formula & space group & system & functional & result \\
\hline
CuSiO₃·H₂O dioptase & - & - & PBE+D3 & single-crystal elastic constant C33 159 GPa; single-crystal elastic constant C44 38.7 GPa; single-crystal elastic constant C66 38.9 GPa \\
RbLiZnTe2 & I-4m2 & on the lattice of KLiZnTe2 & DFT-LDA & single-crystal elastic constant C33 55.17 GPa; single-crystal elastic constant C44 18.09 GPa; Poisson's ratio (Hill) 0.274; longitudinal sound velocity v_l (polycrystalline) 3.414 km/s; speed of sound (shear waves, polycrystal) 1.904 km/s; Debye characteristic temperature from elastic data 213.4 K \\
hexagonal holmium manganite & P6₃cm & - & PBE+D3 & single-crystal elastic constant C33 328 GPa; single-crystal elastic constant C44 93.4 GPa; single-crystal elastic constant C66 55.8 GPa \\
SrCaNBr & R-3m & - & DFT (PBEsol) & single-crystal elastic constant C33 99.84 GPa; single-crystal elastic constant C44 30.25 GPa; Poisson's ratio (Hill) 0.247; longitudinal sound velocity v_l (polycrystalline) 4.848 km/s; speed of sound (shear waves, polycrystal) 2.809 km/s; Debye characteristic temperature from elastic data 332.7 K \\
stolzite (lead tungsten oxide) & - & - & revPBE & single-crystal elastic constant C33 74.2 GPa; single-crystal elastic constant C44 17.6 GPa; single-crystal elastic constant C66 26.6 GPa \\
tetragonal VIr₅ & P4/mmm & - & DFT (PBEsol) & single-crystal elastic constant C33 580.0 GPa; single-crystal elastic constant C44 240.2 GPa; Poisson's ratio (Hill) 0.254; longitudinal sound velocity v_l (polycrystalline) 5.618 km/s; speed of sound (shear waves, polycrystal) 3.227 km/s; Debye characteristic temperature from elastic data 444.4 K \\
tetragonal La₂CoPtC & P4/mmm & - & r2SCAN meta-GGA & single-crystal elastic constant C33 309.1 GPa; single-crystal elastic constant C44 15.04 GPa; Poisson's ratio (Hill) 0.347; longitudinal sound velocity v_l (polycrystalline) 4.223 km/s; speed of sound (shear waves, polycrystal) 2.046 km/s; Debye characteristic temperature from elastic data 251.3 K \\
CaZn4Si3 & P4/mmm & - & DFT (PBEsol) & single-crystal elastic constant C33 116.1 GPa; single-crystal elastic constant C44 46.41 GPa; Poisson's ratio (Hill) 0.336; longitudinal sound velocity v_l (polycrystalline) 5.040 km/s; speed of sound (shear waves, polycrystal) 2.504 km/s; Debye characteristic temperature from elastic data 324.6 K \\